hexagonal ScTi2B4C [P63/mmc] / DFT-r2SCAN / volume of the conventional unit cell: 151.8 Å³ / number of atoms in the cell: 16
LiPO3 [P-1] / DFT-HSE06 / conventional cell volume: 565.5 Å³ / number of atoms in the cell: 50